crystal & symmetry & case & functional & remark & result \\
\hline
α-SnO & P4/nmm & oxygen monovacancy paired with an indium-for-tin substitution (VO–InSn) & HSE & shallow levels aren't counted & upper limit of the stable charge-state range 1 e; minimum stable charge -1 e \\
tetragonal Ca$_{2}$Ge$_{7}$O$_{16}$ & P$\bar{4}$b2 & - & r²SCAN & - & first-order pressure coefficient of the electronic gap 55.0 meV/GPa; computed slope of E$_{g}$ versus the natural logarithm of volume -6.82 eV; computed logarithmic volume derivative of the minimum direct bandgap -6.61 eV; modulus of hydrostatic compression 124 GPa \\
tetragonal Mg$_{5}$In$_{2}$Al & I4/mmm & - & r²SCAN & - & intensity reflection coefficient at 450 nm 86 %; intensity reflection coefficient at 550 nm 87 %; intensity reflection coefficient at 633 nm 86 %; intensity reflection coefficient at 650 nm 86 % \\
monoclinic ordered In$_{0.5}$Ga$_{0.5}$N & Pm & silicon-for-gallium substitution (SiGa) (site 2 of 3), 1 out of 6 & HSE & doubtful: it includes the strain energy of another functional's geometry & ΔE$_{sub}$ -0.40 eV \\